Simulation summary

At the r2SCAN+rVV10 level, EuOs₄Sb₁₂ (#204) shows an avg. Bader charge (Eu) of 1.41 e, an avg. Bader charge (Os) of -0.71 e and an avg. Bader charge (Sb) of 0.12 e.